First-principles data

Q: What does r2SCAN give for Hf4VFe5 (P4/mmm)?
A: The zz component of the V electric-field-gradient tensor in its principal axis system is -0.65 ×10²¹ V/m², the EFG asymmetry parameter η at the V site is 0.00, the absolute value of eQV_zz/h at the vanadium nucleus is 0.820 MHz and the max. NQR freq. (V) is 0.176 MHz.

Q: What does r2SCAN give for SrMgZn2Ge2 (P-3m1)?
A: The zz component of the Sr electric-field-gradient tensor in its principal axis system is -0.05 ×10²¹ V/m², the EFG asymmetry parameter η at the Sr site is 0.00, the absolute value of eQV_zz/h at the strontium nucleus is 0.340 MHz, the max. NQR freq. (Sr) is 0.057 MHz, the zz component of the Mg electric-field-gradient tensor in its principal axis system is 0.08 ×10²¹ V/m² and the EFG asymmetry parameter η at the Mg site is 0.00.

Q: What does r2SCAN give for SrCe2ZnN4 (Cmcm)?
A: The zz component of the Sr electric-field-gradient tensor in its principal axis system is -2.48 ×10²¹ V/m², the EFG asymmetry parameter η at the Sr site is 0.47, the absolute value of eQV_zz/h at the strontium nucleus is 18.3 MHz, the max. NQR freq. (Sr) is 2.99 MHz, the zz component of the Ce electric-field-gradient tensor in its principal axis system is 10.4 ×10²¹ V/m² and the EFG asymmetry parameter η at the Ce site is 0.04.

Task: estimate the r2SCAN+U+rVV10 result for Cl6 Cs1 Er1 Mn1 (#149).
Answer: zz component of the Cs electric-field-gradient tensor in its principal axis system -5.75 ×10²¹ V/m², EFG asymmetry parameter η at the Cs site 0.00, absolute value of eQV_zz/h at the cesium nucleus 0.477 MHz, max. NQR freq. (Cs) 0.102 MHz, zz component of the Mn electric-field-gradient tensor in its principal axis system -0.28 ×10²¹ V/m² and EFG asymmetry parameter η at the Mn site 0.00